DFT results

* sodium nickel ruthenium oxide Na2Ni2RuO6 [C2/m]: r²SCAN+U unit cell volume 247.3 Å³, number of formula units Z 2, volume per atom 11.24 Å³
* GeSi2N4 [R3m]: SevenNet-0 (machine-learned potential) unit cell volume (hexagonal axes, 42 atoms) 379.9 Å³
* barium gallium silicide BaGaSi [P-6m2]: r²SCAN+D3(BJ) unit cell volume 78.90 Å³, number of formula units Z 1
* Cd6SSe5 [R3]: Stillinger-Weber (force field) unit cell volume (hexagonal axes) 978.9 Å³, number of atoms in the cell 36
* zinc-blende InAs [F-43m]: r²SCAN+rVV10 unit cell volume (8 atoms) 225.2 Å³
* dicalcium nitride hydride (Ca2NH) [Fd-3m]: DFT-PBE unit cell volume (Z = 16) 1032 Å³, volume per atom 16.12 Å³
* beta-trisilicon tetranitride: DFT (LDA) unit cell volume 144.0 Å³, number of atoms in the cell 14, volume per atom 10.28 Å³
* intermetallic Mg4RhAu2Ag [R-3m]: DFT-PBEsol unit cell volume (hexagonal axes, 24 atoms) 397.4 Å³
* intermetallic CeRh3 [Pm-3m]: RPBE unit cell volume (4 atoms) 68.36 Å³, volume per atom 17.09 Å³
* Sn2SiGe2 [R3m]: r²SCAN+SOC unit cell volume (hexagonal axes) 806.8 Å³, number of atoms in the cell 30
* ternary skutterudite Rh2Ge3Se3 [R-3]: DFT (r2SCAN) unit cell volume (hexagonal axes) 1901 Å³, number of atoms in the cell 96
* scandium gallium nitride Sc2GaN3 [Immm]: MACE-MPA-0 (machine-learned potential) unit cell volume 130.3 Å³, number of formula units Z 2
* HfP2O6F2 [P-3m1]: rev-vdW-DF2 unit cell volume (Z = 1) 150.0 Å³
* Al3Ga4PAs6 [R3m]: DFT-PBEsol unit cell volume (hexagonal axes, Z = 3) 941.6 Å³
* AuSiP [R3m]: r²SCAN+rVV10 unit cell volume (hexagonal axes) 180.3 Å³, number of formula units Z 3
* magnesium zinc tin oxide MgZnSn2O6 [R3]: DFT (r2SCAN) unit cell volume (hexagonal axes) 340.4 Å³, number of formula units Z 3, volume per atom 11.35 Å³